Simulation summary

| Compound | Symmetry | Case | Method | Frequency at 50% cumulative lattice thermal conductivity for 100 nm grains [cm⁻¹] | Frequency at 90% cumulative lattice thermal conductivity for 100 nm grains [cm⁻¹] |
|---|---|---|---|---|---|
| pseudolyonsite (Cu<sub>3</sub>V<sub>2</sub>O<sub>8</sub>) | - | temperature: 300 K | r²SCAN | 72 | 228 |
| In2Se2S | C2/m | at 600 K | r2SCAN+rVV10 | 38 | 87 |
| BeSiAsP | I2<sub>1</sub>2<sub>1</sub>2<sub>1</sub> | temperature: 300 K | r²SCAN | 121 | 205 |
| LaNiIO<sub>6</sub> | P312 | temperature: 600 K | r²SCAN | 72 | 248 |
| Ba<sub>3</sub>SnO | Imma | temperature: 300 K | r2SCAN+rVV10 | 58 | 237 |
| Ca<sub>3</sub>Ga<sub>2</sub>Sn<sub>2</sub>SiO<sub>12</sub> | I4<sub>1</sub>/acd | temperature: 300 K | r²SCAN | 80 | 215 |
| Sr<sub>3</sub>Pd<sub>2</sub>O<sub>6</sub> | C2/c | temperature: 300 K | r²SCAN | 73 | 185 |
| SrFe<sub>2</sub>(P<sub>2</sub>O<sub>7</sub>)<sub>2</sub> | P-1 | temperature: 300 K | r2SCAN+U | 95 | 288 |